## TlPO3 (P21/c), free holes
HSE06 + SOC results
thermopower S with 1e+18 carriers/cm³ at 600 K: 813 uV/K
thermopower S with 1e+19 carriers/cm³ at 600 K: 615 uV/K
thermopower S with 1e+20 carriers/cm³ at 600 K: 417 uV/K
thermopower S with 1e+21 carriers/cm³ at 600 K: 219 uV/K

## Sn3As2S6 (P-3), free holes
HSE06 + SOC results
thermopower S with 1e+18 carriers/cm³ at 600 K: 405 uV/K
thermopower S with 1e+19 carriers/cm³ at 600 K: 216 uV/K
thermopower S with 1e+20 carriers/cm³ at 600 K: 75 uV/K

## CaIr2B2 (Fddd), free holes
r2SCAN + SOC results
remark: The undoped crystal's own electrons and holes change the coefficient by 10 μV/K or more up to 10²¹ per cm³ at 300 K, up to 10²¹ at 600 K and up to 10²¹ at 900 K, and the second set's often at heavier doping and lower temperature too. Those values hang on the overlap, and on giving electrons and holes the same relaxation time. r2SCAN can close a real gap. HSE06 gives these bands no gap
thermopower S with 1e+18 carriers/cm³ at 600 K: 23 uV/K
thermopower S with 1e+19 carriers/cm³ at 600 K: 23 uV/K
thermopower S with 1e+20 carriers/cm³ at 600 K: 24 uV/K
thermopower S with 1e+21 carriers/cm³ at 600 K: 29 uV/K

## Na2AgAs (Cmcm), free holes
HSE06 + SOC results
thermopower S with 1e+18 carriers/cm³ at 600 K: 637 uV/K
thermopower S with 1e+19 carriers/cm³ at 600 K: 441 uV/K
thermopower S with 1e+20 carriers/cm³ at 600 K: 257 uV/K
thermopower S with 1e+21 carriers/cm³ at 600 K: 109 uV/K

## BiMg2GaO6 (R3), electrons
HSE06 + SOC results
thermopower S with 1e+18 carriers/cm³ at 600 K: -458 uV/K
thermopower S with 1e+19 carriers/cm³ at 600 K: -264 uV/K
thermopower S with 1e+20 carriers/cm³ at 600 K: -102 uV/K

## SrCuAs (P63/mmc), free holes
r2SCAN + SOC results
remark: The undoped crystal's own electrons and holes change the coefficient by 10 μV/K or more up to 10¹⁹ per cm³ at 300 K, up to 10¹⁹ at 600 K and up to 10²⁰ at 900 K, and the second set's often at heavier doping and lower temperature too. Those values hang on the gap, and on giving electrons and holes the same relaxation time. r2SCAN usually makes a gap too narrow. HSE06 gives these bands a gap of 0.49 eV
thermopower S with 1e+18 carriers/cm³ at 600 K: 61 uV/K
thermopower S with 1e+19 carriers/cm³ at 600 K: 89 uV/K
thermopower S with 1e+20 carriers/cm³ at 600 K: 114 uV/K

## monoclinic TbO(OH), mobile electrons
r2SCAN + SOC results
thermopower S with 1e+18 carriers/cm³ at 600 K: -487 uV/K
thermopower S with 1e+19 carriers/cm³ at 600 K: -292 uV/K
thermopower S with 1e+20 carriers/cm³ at 600 K: -121 uV/K
thermopower S with 1e+21 carriers/cm³ at 600 K: -67 uV/K

## beta-ZrSi (Cmcm), mobile electrons
r2SCAN + SOC results
remark: The undoped crystal's own electrons and holes change the coefficient by 10 μV/K or more up to 10²¹ per cm³ at 300 K, up to 10²¹ at 600 K and up to 10²¹ at 900 K, and the second set's often at heavier doping and lower temperature too. Those values hang on the overlap, and on giving electrons and holes the same relaxation time. HSE06 gives these bands no gap
thermopower S with 1e+18 carriers/cm³ at 600 K: -23 uV/K
thermopower S with 1e+19 carriers/cm³ at 600 K: -23 uV/K
thermopower S with 1e+20 carriers/cm³ at 600 K: -23 uV/K
thermopower S with 1e+21 carriers/cm³ at 600 K: -22 uV/K